## KNaW2O6 (P4/mmm)
r2SCAN results
density: 7.36 g/cm³
energy above competing phases: 2 meV/atom
cohesive energy: 5.80 eV/atom
states at Fermi level: 0.20 per eV per atom

## amorphous boron aluminum germanium phosphorus oxide (Al/(B+Al+Ge+P) = 0.27, Ge/(B+Al+Ge+P) = 0.08, P/(B+Al+Ge+P) = 0.05)
r2SCAN+rVV10 results
remark: a learned potential made the glass
density: 2.388 g/cm³
Young's modulus: 52.137 GPa
mean coordination of the cations: 3.530
mean bond length: 1.548 Å
formation energy: -2.591 eV/atom

## Rb2PbBr2I2 (I4/mmm)
r2SCAN results
density: 4.086 g/cm³
mean distance to the nearest neighbour: 3.216 Å
lattice constant a: 5.876 Å
lattice constant c: 18.64 Å
mean distance from the Pb site to its 6 nearest neighbours: 3.025 Å

## Sc8InSeS11 (P-3m1)
r2SCAN results
density: 2.96 g/cm³
cohesive energy: 5.31 eV/atom
states at Fermi level: 0.313 per eV per atom

## Ti5Mn4Cu (P4/mmm)
r2SCAN results
density: 6.32 g/cm³

## a-Te-Si (31 at.% Si, balance Te)
r2SCAN+rVV10 results
remark: a learned potential made the glass
density: 4.454 g/cm³
Young's modulus: 16.815 GPa
mean coordination: 2.670
mean bond length: 2.559 Å
formation energy: 0.024 eV/atom

## W-Al-Zr metallic glass (21 at.% Al and 21 at.% Zr, balance W)
r2SCAN results
remark: a learned potential made the glass
density: 12.406 g/cm³
mean coordination: 12.463
mean bond length: 2.926 Å
formation energy: 0.149 eV/atom

## Ba2Cu2Sn (C2/c)
r2SCAN results
density: 6.20 g/cm³